DFT results

- CaW₂Si₂C (space group P4/mmm): r2SCAN field gradient Vzz (Si) 0.10 ×10²¹ V/m², field gradient's asymmetry (Si) 0.00, field gradient Vzz (C) 2.95 ×10²¹ V/m², field gradient's asymmetry (C) 0.00
- CuMoO4-III (space group P-1): r2SCAN field gradient Vzz (Cu) -14.3 ×10²¹ V/m², field gradient's asymmetry (Cu) 0.05, quadrupole coupling size (Cu) 76.2 MHz, highest NQR line (Cu) 38.1 MHz, field gradient Vzz (Mo) 11.3 ×10²¹ V/m², field gradient's asymmetry (Mo) 0.30
- Sr2Pd3In2 (space group C2/m): r2SCAN field gradient Vzz (Sr) 3.95 ×10²¹ V/m², field gradient's asymmetry (Sr) 0.44, quadrupole coupling size (Sr) 29.2 MHz, highest NQR line (Sr) 4.78 MHz, field gradient Vzz (In) -3.64 ×10²¹ V/m², field gradient's asymmetry (In) 0.42
- BaMnO₂Cl (space group Cmcm): r2SCAN+U field gradient Vzz (Ba) -4.30 ×10²¹ V/m², field gradient's asymmetry (Ba) 0.94, quadrupole coupling size (Ba) 24.5 MHz, highest NQR line (Ba) 14.0 MHz, field gradient Vzz (Mn) 10.9 ×10²¹ V/m², field gradient's asymmetry (Mn) 0.15
- LiAgPa₂O₆ (space group R3): r2SCAN field gradient Vzz (Li) 0.136 ×10²¹ V/m², field gradient's asymmetry (Li) 0.00, quadrupole coupling size (Li) 0.132 MHz, highest NQR line (Li) 0.066 MHz, field gradient Vzz (Ag) 15.3 ×10²¹ V/m², field gradient's asymmetry (Ag) 0.00
- Hf₂FeAl (space group P4/mmm): r2SCAN field gradient Vzz (Al) -0.89 ×10²¹ V/m², field gradient's asymmetry (Al) 0.00, quadrupole coupling size (Al) 3.14 MHz, highest NQR line (Al) 0.942 MHz
- Ca₅Si₂As₂ (space group Cmce): r2SCAN+rVV10 field gradient Vzz (Si) -1.28 ×10²¹ V/m², field gradient's asymmetry (Si) 0.29, field gradient Vzz (As) 1.66 ×10²¹ V/m², field gradient's asymmetry (As) 0.44, quadrupole coupling size (As) 12.5 MHz, highest NQR line (As) 6.46 MHz
- La₅Co₂Al₂ (space group Pbam): r2SCAN field gradient Vzz (Co) 11.9 ×10²¹ V/m², field gradient's asymmetry (Co) 0.60, quadrupole coupling size (Co) 121 MHz, highest NQR line (Co) 24.9 MHz, field gradient Vzz (Al) 1.43 ×10²¹ V/m², field gradient's asymmetry (Al) 0.96
- K₆BaCl₈ (space group Fm-3m): r2SCAN+rVV10 field gradient Vzz (K) 0.031 ×10²¹ V/m², field gradient's asymmetry (K) 0.81, quadrupole coupling size (K) 0.045 MHz, highest NQR line (K) 0.025 MHz, field gradient Vzz (Ba) 0.00 ×10²¹ V/m²
- Y₃Mg₂RhIr₂Zn (space group Amm2): r2SCAN field gradient Vzz (Mg) -0.86 ×10²¹ V/m², field gradient's asymmetry (Mg) 0.01, quadrupole coupling size (Mg) 4.14 MHz, highest NQR line (Mg) 1.24 MHz, field gradient Vzz (Rh) 4.99 ×10²¹ V/m², field gradient's asymmetry (Rh) 0.46
- Cs3RuOF5 (space group I4mm): r2SCAN field gradient Vzz (Ru) 6.41 ×10²¹ V/m², field gradient's asymmetry (Ru) 0.00, quadrupole coupling size (Ru) 71.3 MHz, highest NQR line (Ru) 21.4 MHz, field gradient Vzz (O) 4.28 ×10²¹ V/m², field gradient's asymmetry (O) 0.00
- alpha-HgI₂ (space group P4₂/nmc): r2SCAN+rVV10 field gradient Vzz (I) -51.2 ×10²¹ V/m², field gradient's asymmetry (I) 0.44, quadrupole coupling size (I) 852 MHz, highest NQR line (I) 247 MHz